Computed values

Within r2SCAN+rVV10, La<sub>2</sub>C in R-3m is found to have an absorptive part of the interband relative permittivity at 3 eV of 11 and an absorptive part of the interband relative permittivity at 5 eV of 4.0.
Within r²SCAN, AuYSi in Immm is found to have an absorptive part of the interband relative permittivity at 3 eV of 9.7 and an absorptive part of the interband relative permittivity at 5 eV of 9.3.
Within r2SCAN+rVV10, AgSn2SbTe4 in P2/m is found to have an absorptive part of the interband relative permittivity at 3 eV of 15 and an absorptive part of the interband relative permittivity at 5 eV of 3.2.
Within r²SCAN, NiPd3Ge2 in Ibam is found to have an absorptive part of the interband relative permittivity at 0.5 eV of 45, an absorptive part of the interband relative permittivity at 0.75 eV of 45, an absorptive part of the interband relative permittivity at 1 eV of 34, an absorptive part of the interband relative permittivity at 1.25 eV of 34, an absorptive part of the interband relative permittivity at 1.5 eV of 34 and an absorptive part of the interband relative permittivity at 2 eV of 19.
Zn<sub>8</sub>MgCa<sub>3</sub> in R3m was studied in r²SCAN, where its absorptive part of the interband relative permittivity at 0.5 eV equals 136, its absorptive part of the interband relative permittivity at 0.75 eV equals 55, its absorptive part of the interband relative permittivity at 1 eV equals 39, its absorptive part of the interband relative permittivity at 1.25 eV equals 32, its absorptive part of the interband relative permittivity at 1.5 eV equals 30 and its absorptive part of the interband relative permittivity at 2 eV equals 17.
Within r²SCAN, Zn<sub>3</sub>Mg<sub>8</sub>Ca<sub>3</sub> in Immm is found to have an absorptive part of the interband relative permittivity at 3 eV of 5.3 and an absorptive part of the interband relative permittivity at 5 eV of 2.3.
Pd<sub>2</sub>Ru<sub>2</sub>La<sub>3</sub>Ge<sub>4</sub> in Immm was studied in r²SCAN, where its absorptive part of the interband relative permittivity at 0.5 eV equals 47, its absorptive part of the interband relative permittivity at 0.75 eV equals 44, its absorptive part of the interband relative permittivity at 1 eV equals 35, its absorptive part of the interband relative permittivity at 1.25 eV equals 22, its absorptive part of the interband relative permittivity at 1.5 eV equals 13 and its absorptive part of the interband relative permittivity at 2 eV equals 13.
Within r²SCAN, Y3AsP2 in P-3m1 is found to have an absorptive part of the interband relative permittivity at 0.5 eV of 0.57, an absorptive part of the interband relative permittivity at 0.75 eV of 0.60, an absorptive part of the interband relative permittivity at 1 eV of 7.1, an absorptive part of the interband relative permittivity at 1.25 eV of 10, an absorptive part of the interband relative permittivity at 1.5 eV of 12 and an absorptive part of the interband relative permittivity at 2 eV of 9.6.